With DFT-PBEsol, we obtain for YMg5Pt (P4/mmm, #123) (wavelength: 633, thickness: 10) a CIELAB chroma of 3, an integrated solar absorptance A_sol of an optically flat surface of 36 %, a light transmittance τv of a layer of thickness 10 nm under daylight illumination of 32 %, a hyperbolic bandwidth of 0.00 eV and a reflectance contrast between polarisations at 633 nm of 7 points. Calculations on Pd2CdIn2 (P-3m1) (wavelength: 633, thickness: 10) with DFT-PBEsol yield a CIELAB chroma of 5, an integrated solar absorptance A_sol of an optically flat surface of 34 %, a light transmittance τv for a 10-nm-thick layer of 31 % and a hyperbolic bandwidth of 0.00 eV. Calculations on gamma′-TiCo3 (wavelength: 633, thickness: 10) with DFT-r2SCAN yield a CIELAB chroma of 4, an integrated solar absorptance A_sol of an optically flat surface of 39 %, a light transmittance τv of a layer of thickness 10 nm under daylight illumination of 9 %, a hyperbolic bandwidth of 0.00 eV and a reflectance contrast between polarisations at 633 nm of 0 points. Calculations on CaPtAl6 (P4/mmm, #123) (wavelength: 633, thickness: 10) with DFT-PBE yield a CIELAB chroma of 1, an integrated solar absorptance A_sol of an optically flat surface of 37 %, a light transmittance τv of a layer of thickness 10 nm under daylight illumination of 17 %, a hyperbolic bandwidth of 0.00 eV and a reflectance contrast between polarisations at 633 nm of 4 points. With DFT-r2SCAN, we obtain for NbSbS2 (R-3m, #166) (wavelength: 633, thickness: 10) a CIELAB chroma of 6, an integrated solar absorptance A_sol of an optically flat surface of 32 %, a light transmittance τv of a layer of thickness 10 nm under daylight illumination of 32 %, a hyperbolic bandwidth of 0.00 eV and a reflectance contrast between polarisations at 633 nm of 21 points. With DFT-PBEsol, we obtain for Pt3Ga5As (I-4m2, #119) (wavelength: 633, thickness: 10) a CIELAB chroma of 9, an integrated solar absorptance A_sol of an optically flat surface of 31 %, a light transmittance τv for a 10-nm-thick layer of 30 % and a hyperbolic bandwidth of 0.00 eV. With DFT-PBEsol, we obtain for MgAl2Ge3 (P2/m, #10) (wavelength: 300, thickness: 10) a CIELAB chroma of 1, an integrated solar absorptance A_sol of an optically flat surface of 13 %, a light transmittance τv of a layer of thickness 10 nm under daylight illumination of 11 %, a hyperbolic bandwidth of 0.00 eV and a reflectance contrast between polarisations at 300 nm of 4 points. With DFT-r2SCAN, we obtain for La3Bi3Te2 (I4/mmm) (wavelength: 633, thickness: 10) a CIELAB chroma of 9, an integrated solar absorptance A_sol of an optically flat surface of 53 %, a light transmittance τv for a 10-nm-thick layer of 32 % and a hyperbolic bandwidth of 1.10 eV. With DFT-r2SCAN, we obtain for YCuSi (P63/mmc, #194) (wavelength: 633, thickness: 10) a CIELAB chroma of 24, an integrated solar absorptance A_sol of an optically flat surface of 46 %, a light transmittance τv of a layer of thickness 10 nm under daylight illumination of 47 %, a hyperbolic bandwidth of 0.17 eV and a reflectance contrast between polarisations at 633 nm of 14 points. Calculations on CaGeSi (I41md, #109) (wavelength: 300, thickness: 10) with DFT-PBEsol yield a CIELAB chroma of 8, an integrated solar absorptance A_sol of an optically flat surface of 40 %, a light transmittance τv for a 10-nm-thick layer of 34 % and a hyperbolic bandwidth of 0.00 eV. Calculations on TiCrRe2 (Fm-3m) (wavelength: 633, thickness: 10) with DFT-PBE yield a CIELAB chroma of 3, an integrated solar absorptance A_sol of an optically flat surface of 33 %, a light transmittance τv of a layer of thickness 10 nm under daylight illumination of 14 %, a hyperbolic bandwidth of 0.00 eV, a reflectance contrast between polarisations at 633 nm of 0 points and a mean absorption cross section per unit volume of a small sphere in water at wavelengths from 400 to 700 nm of 9.6 μm² per μm³. With DFT-PBEsol, we obtain for SrZn2 (Imma, #74) (wavelength: 633, thickness: 10) a CIELAB chroma of 4, an integrated solar absorptance A_sol of an optically flat surface of 33 %, a light transmittance τv of a layer of thickness 10 nm under daylight illumination of 26 %, a hyperbolic bandwidth of 0.00 eV and a reflectance contrast between polarisations at 633 nm of 1 points. With DFT-PBEsol, we obtain for BaBi2Sb (P4/mmm) (wavelength: 633, thickness: 10) a CIELAB chroma of 6, an integrated solar absorptance A_sol of an optically flat surface of 25 %, a light transmittance τv for a 10-nm-thick layer of 29 % and a hyperbolic bandwidth of 0.00 eV. Calculations on RuIr3B (P3m1, #156) (wavelength: 633, thickness: 10) with DFT-r2SCAN yield a CIELAB chroma of 2, an integrated solar absorptance A_sol of an optically flat surface of 28 %, a light transmittance τv of a layer of thickness 10 nm under daylight illumination of 12 %, a hyperbolic bandwidth of 0.00 eV and a reflectance contrast between polarisations at 633 nm of 1 points. Calculations on LiMg2In (Fm-3m) (wavelength: 250, thickness: 10) with DFT-PBE yield a CIELAB chroma of 1, an integrated solar absorptance A_sol of an optically flat surface of 25 %, a light transmittance τv for a 10-nm-thick layer of 12 % and a hyperbolic bandwidth of 0.00 eV.